Simulation summary

When Rb2Zn3Ga3As6 [R32] is calculated with r²SCAN+rVV10, the unit cell volume (hexagonal axes) is 1024 Å³ and the number of atoms in the cell is 42.
We ran r²SCAN+D3(BJ) on AlScTe3 [P3m1] and found that its unit cell volume is 157.2 Å³ and its number of formula units Z is 1.
When Ba2Ir [Fm-3m] is calculated with r²SCAN+rVV10, the unit cell volume (12 atoms) is 403.8 Å³.
We ran PBEsol on HgCd3S2Se2 [Cm] and found that its unit cell volume is 424.2 Å³ and its number of formula units Z is 2.
When TiSi3O8 [Cmmm] is calculated with r²SCAN-L, the unit cell volume (Z = 2) is 203.5 Å³ and the volume per atom is 8.480 Å³.
When TiSrO3 [Imma] is calculated with PBEsol, the unit cell volume is 235.2 Å³, the number of atoms in the cell is 20 and the volume per atom is 11.76 Å³.
When CrScTeO6 [P321] is calculated with r2SCAN, the unit cell volume is 300.0 Å³, the number of atoms in the cell is 27 and the volume per atom is 11.11 Å³.
We ran MACE-MPA-0 (machine-learned potential) on GaMg3 [P-6m2] and found that its unit cell volume is 85.09 Å³ and its number of atoms in the cell is 4.